Simulation summary

r²SCAN+rVV10 run on Pt₂AgAu₃ (space group Cmcm, #63) finished: total spin moment per formula unit = 0.00 μB
r²SCAN-L run on CoNi₃Cu₃ (space group Cm, #8) (remark: another spin order may be lower) finished: net moment = 3.39 μB/formula unit
DFT-r2SCAN run on NbNiGe (space group Pnma, #62) finished: total spin moment per formula unit = 0.00 μB
DFT-PBE run on PbVOF₅ (space group I4, #79) finished: net moment per formula unit = 0.00 μB
DFT-r2SCAN run on Ta₃CoB₅ (space group P-62m, #189) finished: total spin moment = 0.00 μB/formula unit
DFT-PBEsol run on BiHfTaO6 (space group Pna21) finished: magnetic moment per formula unit = 0.00 μB
DFT-PBEsol run on ZrPtP (space group P-6m2, #187) finished: net magnetic moment = 0.00 μB per formula unit
DFT-r2SCAN run on Ba₃TaTi₂O₉ (space group P4/mmm, #123) (remark: another spin order may be lower) finished: magnetic moment per formula unit = 0.81 μB
optPBE-vdW run on Co₅CuP (space group P4/mmm, #123) (remark: another spin order may be lower) finished: magnetic moment per formula unit = 6.12 μB
DFT-r2SCAN run on MgIr₅Ag₂ (space group P2/m, #10) finished: net magnetic moment = 0.00 μB per formula unit
DFT-r2SCAN run on Ce₄FeCo₃Si₄ (space group P-42m, #111) finished: total magnetic moment per formula unit = 2.71 μB
revTPSS run on CeNiC2 (space group Amm2) (remark: in its own antiferromagnetic order) finished: total magnetic moment = 0.00 μB/formula unit
DFT-r2SCAN run on La₂Mn₂O₃Se₂ (space group I4/mmm, #139) finished: net magnetic moment = 0.00 μB per formula unit
DFT-PBE run on holmium oxybromide (space group P4/nmm, #129) (remark: 4f moments left out) finished: net moment = 0.00 μB per formula unit
r²SCAN+rVV10 run on cesium niobate (space group I4/mmm, #139) finished: net magnetic moment per formula unit = 0.00 μB
DFT-PBE run on MgAuGa (space group P63/mmc) finished: net magnetic moment per formula unit = 0.00 μB